Calculated properties

| Crystal | Space group | Case | Functional | Remark | Result |
|---|---|---|---|---|---|
| C₄H₁₂BKO₁₂Sr | P1 | - | r²SCAN+rVV10 | - | stiffness coefficient c11 72.1 GPa; stiffness coefficient c12 23.7 GPa; stiffness coefficient c13 24.9 GPa; stiffness coefficient c22 54.5 GPa; stiffness coefficient c23 34.5 GPa; stiffness coefficient c33 83.6 GPa |
| Ru₃VSi₂ | P4/mmm | (110) surface, thickness t = 6.2 Å | PBEsol | - | magnetic moment 0.00 μB per atom |
| RuIr2ZnGa2Ge2 | Pnna | - | HSE06 | - | Λ at κ_cum/κ_L = 0.5 (HSE06 phonon BTE, 300 K) 28.5 nm; orientation-averaged phonon thermal conductivity at room temperature excluding phonon-isotope scattering (BTE with the HSE06 hybrid functional) 1.98 W/(m·K); 4ph share of the total scattering rate of heat-carrying phonons at room temperature (HSE06 phonon BTE) 7.7 % |
| monoclinic copper germanium sulfide | - | - | r2SCAN | - | computed Kane energy at the minimum direct band gap 1.24 eV |
| CdAg₄Ge₂S₇ | Cc | - | r2SCAN | - | powder SHG coefficient 21.9 pm/V; d_max for E(2ω) ∥ E(ω) 48.7 pm/V; Miller's ratio 0.123 pm/V |
| GaN–AlGaN (Al content 18.75%) heterointerface, pseudomorphic on AlN(0001) | - | - | HSE06 + spin-orbit coupling | this method failed a lab check: barrier for holes | valence band offset of GaN with respect to Al₀.₁₈₇₅Ga₀.₈₁₂₅N 0.148 eV |
| MoMg₃N₃ | Cmcm | evaluated at temperature T = 600 K | r2SCAN | - | phononic part of the thermal conductivity 4.6 W/(m·K); lattice thermal conductivity without isotope scattering 4.6 W/(m·K); lattice contribution to the thermal conductivity with 100 nm grains 3.4 W/(m·K); lattice thermal diffusivity 1.4 mm²/s; volumetric heat capacity at constant volume 3.22 MJ/(m³ K); heat-capacity-weighted relative anharmonic linewidth (% of phonon frequency) 3.9 |
| AlPdPtMg | F4̄3m | - | PBEsol | - | density of states N(E) averaged over approximately E_F ± 0.2 eV 0.383 states/eV per atom; average Fermi velocity 8.643 10⁵ m/s; G_H 34.73 GPa; Young's modulus E in the Hill approximation 96.87 GPa; elastic stiffness coefficient c11 163.7 GPa; elastic stiffness coefficient c12 147.7 GPa |
| In₄IrSr | Pmma | conduction-band electrons | r²SCAN + spin-orbit coupling | The undoped crystal's own electrons and holes change the coefficient by 10 μV/K or more up to 10²¹ per cm³ at 300 K, up to 10²¹ at 600 K and up to 10²¹ at 900 K, and the second set's often at heavier doping and lower temperature too. Those values, of which some even have their sign reversed, hang on the overlap, and on giving electrons and holes the same relaxation time. HSE06 gives these bands no gap | thermopower S with 1e+18 carriers/cm³ at 600 K 3 μV K⁻¹; thermopower S with 1e+19 carriers/cm³ at 600 K 3 μV K⁻¹; thermopower S with 1e+20 carriers/cm³ at 600 K 4 μV K⁻¹; thermopower S with 1e+21 carriers/cm³ at 600 K 6 μV K⁻¹ |
| Rb3Rh2Br9 | P63/mmc | - | r²SCAN+rVV10 | - | energy offset between the first and second valence bands 0.00 eV |
| MoGd₃O₇ | Pnma | - | r²SCAN+U | - | a-axis hole effective mass 1.2 mₑ; hole effective mass along the b axis 13 mₑ; m_h* along c 30 mₑ |
| TiZr₁₄Sc | Amm2 | - | r2SCAN | - | Sc 3d partial density of states at the Fermi level per eV per Sc atom 0.75; Zr 4d partial density of states at the Fermi level per eV per Zr atom 1.06; Ti 3d partial density of states at the Fermi level per eV per Ti atom 1.06 |
| monoclinic hafnium oxide | P2₁/c | titanium–hydrogen defect pair (Ti_{Hf}–Hᵢ) | HSE06 | - | (+/0) level relative to the valence band maximum 3.33 eV; (+/0) level's depth below the conduction band minimum 2.36 eV; (0/2-) level relative to the valence band maximum 4.39 eV; (0/2-) level's depth below the conduction band minimum 1.30 eV; (2-/3-) level relative to the valence band maximum 5.48 eV; (2-/3-) level's depth below the conduction band minimum 0.20 eV |
| Ca₆La₃SrBa₂ | I4mm | - | PET-OMat-S (machine-learned potential) | - | bulk modulus B 16 GPa |
| orthorhombic yttrium indium oxide | - | -0.8% (010) biaxial strain | PBEsol | - | lowest Γ-point phonon frequency excluding acoustic modes (imaginary reported as negative) 52.74 cm-1; mean high-frequency relative permittivity 4.643; long-wavelength refractive index n_∞ averaged over polarisation directions 2.155 |
| Al₄NiThSi₂ | P4/mmm | - | r2SCAN | - | Fermi-level density of states 0.44 per eV per atom |
| PtCaSr₂Ba | P4/mmm | - | r2SCAN | - | R(450 nm) 40 %; R(550 nm) 50 %; R(633 nm) 49 %; R(650 nm) 50 % |
| CdNa₂SiS₄ | I4̄ | - | r2SCAN | - | mean Bader atomic volume of sodium 10.6 Å³; mean Bader atomic volume of cadmium 20.6 Å³; mean Bader atomic volume of silicon 5.8 Å³; mean Bader atomic volume of sulfur 36.3 Å³ |
| Ta2.625Ru0.375N5 | Cmcm | random alloy | r2SCAN | - | ΔH_f -0.98 eV/atom |
| AuCuTe₂Se₂ | P2/c | - | r2SCAN | - | interband absorption edge 0.30 eV; absorptance averaged over the solar spectrum in the opaque limit 50 %; VLT (10 nm film) 28 %; width of the hyperbolic frequency range 0.00 eV; average interband ε₂ between 800 and 2500 nm 25 |
| Ba2Mg3Zn6 | Cmmm | - | r2SCAN | - | resistivity–mean free path product along the worst axis 24.6 ×10⁻¹⁶ Ω m² |
| Pd₅ErAs | P4/mmm | - | anisotropic Eliashberg theory in r²SCAN | - | superconducting transition temperature from anisotropic Eliashberg theory with the r2SCAN functional 0.0 K |
| CdCa₃O₄ | R3̄m | - | r2SCAN | - | V/N 13.6 Å³ per atom |
| U₃Fr₂S₆ | C2/m | - | r²SCAN+rVV10 | - | nearest-neighbour U–S distance 2.78 Å; nearest-neighbour Fr–S distance 3.59 Å |